DFT results

When Ag2InAlSe4 [I-4] is calculated with r2SCAN, the optical dielectric constant calculated with r2SCAN is 6.95.

We ran r2SCAN on MoNS [R-3m] and found that its optical dielectric constant calculated with r2SCAN is 13.23.

When KLi2As [Pmmn] is calculated with r2SCAN, the optical dielectric constant calculated with r2SCAN is 5.41.

When huttonite (thorium silicate) is calculated with r2SCAN, the optical dielectric constant calculated with r2SCAN is 3.79.

We ran r2SCAN on Ca4N2S [Cmcm] and found that its optical dielectric constant calculated with r2SCAN is 5.63.

When Sc6SeO12 [R-3] is calculated with r2SCAN, the optical dielectric constant calculated with r2SCAN is 4.49.

We ran r2SCAN on Mg4ZnO5 [I4/m] and found that its optical dielectric constant calculated with r2SCAN is 3.30.

When Mg6Ge2Si [Immm] is calculated with r2SCAN, the optical dielectric constant calculated with r2SCAN is 12.95.

We ran r2SCAN on Ca2GeO4 [Pnma] and found that its optical dielectric constant calculated with r2SCAN is 3.01.

We ran r2SCAN on Tl2CuVSe4 [C2] and found that its optical dielectric constant calculated with r2SCAN is 9.34.

We ran r2SCAN on Nowotny–Juza lithium zinc arsenide and found that its optical dielectric constant calculated with r2SCAN is 10.13.

When Sc2Ti2O7 [Fd-3m] is calculated with r2SCAN, the optical dielectric constant calculated with r2SCAN is 5.88.